r2SCAN+rVV10 gives Ir1 La4 Pt1 Se2 in P2/m an elastic constant (C11) of 116 GPa, an elastic constant (C12) of 44.9 GPa, an elastic constant (C13) of 55.3 GPa, an elastic constant (C22) of 114 GPa, an elastic constant (C23) of 55.6 GPa and an elastic constant (C33) of 123 GPa.
r²SCAN gives Ni2 Sc1 Zr1 in Amm2 a resistivity times mean free path along worst axis of 17.5 ×10⁻¹⁶ Ω m².
r²SCAN predicts that Yb2OsB6 in Pbam has a plasma frequency of 0.89 eV, a rms Fermi velocity of 0.58 ×10⁵ m/s, a resistivity times mean free path of 46.6 ×10⁻¹⁶ Ω m², a lowest plasma frequency of 0.47 eV, a highest plasma frequency of 1.34 eV and a resistivity times mean free path along best axis of 20.7 ×10⁻¹⁶ Ω m².
r²SCAN gives La1 Pd3 Si1 in P4mm a states at the Fermi level of 0.55 per eV per atom.
the Bethe-Salpeter equation (on r2SCAN's bands, from G0W0's gap) predicts that BaSrO2 in Fd-3m (gap: G0W0) has a theoretical photon energy of the first bright exciton (counted from G0W0's gap) of 4.03 eV.
r²SCAN gives Hf3 Si1 in P42/n a volume of 19.8 Å³/atom.
PBEsol predicts that BaLaAlS4 in P21/m has a volume of 24.9 Å³/atom.
PBEsol gives Fe1 Mn2 Ta3 in P4/mmm (constrained to the V3Mn2Fe lattice) a lowest optical phonon at the zone centre (negative if imaginary) of 104.7 cm⁻¹.
r2SCAN with spin–orbit coupling gives VNiB3 in Cmcm an orbital moments (spins along b, V) of 0.000 μB, an orbital moments (spins along b, Ni) of 0.003 μB, an orbital moments (spins along a, V) of -0.002 μB and an orbital moments (spins along a, Ni) of 0.006 μB.
r²SCAN predicts that Sr2Pd3AlGe4 in P-4m2 has an absorption of a small sphere in water (400 to 700 nm) of 26 μm²/μm³ and an absorption of a small sphere in water (700 to 1350 nm) of 6.1 μm²/μm³.
PBEsol gives As2 In4 N1 P1 in R3m (ε_[1-100] = -2%, uniaxial) a lowest optical phonon at the zone centre (negative if imaginary) of 32.08 cm⁻¹.
r²SCAN gives Lu1 O6 P1 Sr2 in Fm-3m (starting from the R-3 structure) a lowest optical phonon at the zone centre (negative if imaginary) of 81.20 cm⁻¹, a mean electronic relative permittivity of 3.817, a long-wavelength refractive index (mean over directions) of 1.954 and a birefringence (extraordinary less ordinary index) of 0.000.